First-principles data

| Compound | Symmetry | Method | Remark | Result |
|---|---|---|---|---|
| gadolinium dioxymonocyanamide | P6_3/mmc, hexagonal | r2SCAN shifted to the HSE06 gap | - | direct optical absorption onset E_onset at 1 μm⁻¹ 5.13 eV; calculated blueshift of the absorption onset from the bandgap 0.04 eV; direct optical absorption onset E_onset at 10 μm⁻¹ 5.47 eV; direct absorption coefficient at 589 nm 0.00 per μm; photovoltaic efficiency limit of a 0.5 μm film from direct optical transitions 0.0 % |
| Ca2(SO4)2·H2O | C2, monoclinic | r2SCAN shifted to the HSE06 gap | - | direct optical absorption onset E_onset at 1 μm⁻¹ 8.57 eV; calculated blueshift of the absorption onset from the bandgap 0.71 eV; direct optical absorption onset E_onset at 10 μm⁻¹ 9.11 eV; direct absorption coefficient at 589 nm 0.00 per μm; photovoltaic efficiency limit of a 0.5 μm film from direct optical transitions 0.0 % |
| MgAu2F8 | C2/m, monoclinic | r2SCAN+rVV10 shifted to the HSE06 gap | - | direct optical absorption onset E_onset at 1 μm⁻¹ 3.96 eV; calculated blueshift of the absorption onset from the bandgap 0.28 eV; direct optical absorption onset E_onset at 10 μm⁻¹ 5.99 eV; direct absorption coefficient at 589 nm 0.00 per μm; photovoltaic efficiency limit of a 0.5 μm film from direct optical transitions 0.2 % |
| Ca2PbCdCl8 | P2/m, monoclinic | r2SCAN shifted to the HSE06 gap+SOC | - | direct optical absorption onset E_onset at 1 μm⁻¹ 4.53 eV; calculated blueshift of the absorption onset from the bandgap 0.14 eV; direct optical absorption onset E_onset at 10 μm⁻¹ 4.56 eV; direct absorption coefficient at 589 nm 0.00 per μm; photovoltaic efficiency limit of a 0.5 μm film from direct optical transitions 0.0 % |
| C8H7NdO9 | P-1, triclinic | r2SCAN+rVV10 shifted to the HSE06 gap | 4f levels left out | direct optical absorption onset E_onset at 1 μm⁻¹ 6.30 eV; calculated blueshift of the absorption onset from the bandgap 0.23 eV; direct optical absorption onset E_onset at 10 μm⁻¹ 6.87 eV; direct absorption coefficient at 589 nm 0.00 per μm; photovoltaic efficiency limit of a 0.5 μm film from direct optical transitions 0.0 % |
| Cs3At2Br | P-3m1, trigonal | r2SCAN+rVV10 shifted to the HSE06 gap | - | direct optical absorption onset E_onset at 1 μm⁻¹ 4.27 eV; calculated blueshift of the absorption onset from the bandgap 0.04 eV; direct optical absorption onset E_onset at 10 μm⁻¹ 5.06 eV; direct absorption coefficient at 589 nm 0.00 per μm; photovoltaic efficiency limit of a 0.5 μm film from direct optical transitions 0.0 % |
| SrMgGe2O6 | C2/c, monoclinic | r2SCAN shifted to the HSE06 gap | - | direct optical absorption onset E_onset at 1 μm⁻¹ 5.24 eV; calculated blueshift of the absorption onset from the bandgap 0.22 eV; direct optical absorption onset E_onset at 10 μm⁻¹ 6.04 eV; direct absorption coefficient at 589 nm 0.00 per μm; photovoltaic efficiency limit of a 0.5 μm film from direct optical transitions 0.0 % |
| C6H18Cl2N18NiO4 | P3, trigonal | r2SCAN+rVV10 shifted to the HSE06 gap | - | direct optical absorption onset E_onset at 1 μm⁻¹ 5.48 eV; calculated blueshift of the absorption onset from the bandgap 0.03 eV; direct optical absorption onset E_onset at 10 μm⁻¹ 6.60 eV; direct absorption coefficient at 589 nm 0.00 per μm; photovoltaic efficiency limit of a 0.5 μm film from direct optical transitions 0.0 % |
| Sr2CuO2Br | R-3m, rhombohedral | r2SCAN shifted to the HSE06 gap | - | direct optical absorption onset E_onset at 1 μm⁻¹ 4.34 eV; calculated blueshift of the absorption onset from the bandgap 0.15 eV; direct optical absorption onset E_onset at 10 μm⁻¹ 4.72 eV; direct absorption coefficient at 589 nm 0.00 per μm; photovoltaic efficiency limit of a 0.5 μm film from direct optical transitions 0.0 % |
| Pb2UCl8 | C2/m | r2SCAN+rVV10 shifted to the HSE06 gap | - | direct optical absorption onset E_onset at 1 μm⁻¹ 3.41 eV; direct optical absorption onset E_onset at 10 μm⁻¹ 5.25 eV; direct absorption coefficient at 589 nm 0.00 per μm; photovoltaic efficiency limit of a 0.5 μm film from direct optical transitions 0.7 % |
| C16H18 | C2/c, monoclinic | r2SCAN+rVV10 shifted to the HSE06 gap | - | direct optical absorption onset E_onset at 1 μm⁻¹ 5.11 eV; calculated blueshift of the absorption onset from the bandgap 0.04 eV; direct optical absorption onset E_onset at 10 μm⁻¹ 5.16 eV; direct absorption coefficient at 589 nm 0.00 per μm; photovoltaic efficiency limit of a 0.5 μm film from direct optical transitions 0.0 % |
| CdP4O11 | P-1, triclinic | r2SCAN shifted to the HSE06 gap | - | direct optical absorption onset E_onset at 1 μm⁻¹ 7.24 eV; calculated blueshift of the absorption onset from the bandgap 0.78 eV; direct optical absorption onset E_onset at 10 μm⁻¹ 8.30 eV; direct absorption coefficient at 589 nm 0.00 per μm; photovoltaic efficiency limit of a 0.5 μm film from direct optical transitions 0.0 % |